DFT results

| Formula | Symmetry | Case | Theory | Result |
|---|---|---|---|---|
| rhombohedral Sc₂MgS | R3m, No. 160 | - | r2SCAN | worst-axis ρ0λ 29.0 ×10⁻¹⁶ Ω m² |
| tetragonal Ti₂Ag | I4/mmm, No. 139 | -1% [100] uniaxial strain | GAM | lowest zone-centre optic mode frequency (negative when imaginary) 131.8 cm⁻¹ |